Computed values

## Rb3SiS3 [C2/m]
r2SCAN+rVV10 results
volume of the conventional unit cell: 834.7 Å³
number of formula units Z: 4